compound  symmetry  case  theory  net moment [μB/atom]
PtSe6SnV  #8  AFM stacking of FM (001) layers  HSE06+D3(BJ)  0.00
CP2V4  #189  -  DFT (r2SCAN)  0.03
GaO6Sc3  #148  -  r2SCAN+U  0.00
Fe5Rh  #12  -  PBEsol+SOC  2.31
C4HgMnN4Se4  #82  -  DFT (r2SCAN)  0.00
Cd2CuMgO4  #160  -  LDA+U  0.13
RhCdBi  F-43m  -  r2SCAN+rVV10  0.00
Mn2AgSnS4  I-4  -  DFT (PBEsol)  0.00
B4H15Li3  #65  -  DFT (r2SCAN)  0.00
Sc2FeAl3  R-3m  -  DFT (r2SCAN)  0.48
F4Gd4LaO8Te2Y3  #99  -  DFT (r2SCAN)  0.00
CaTh(AsO4)2  I-4m2  -  DFT (r2SCAN)  0.00
Cu3MnTe4  #215  -  r2SCAN+rVV10  0.00
Sc2Zr3  #166  -  DFT (r2SCAN)  0.00
Cu3VSeS3  R3m  -  r2SCAN+rVV10  0.00
La2GeSe  P4/mmm  -  r2SCAN+rVV10  0.00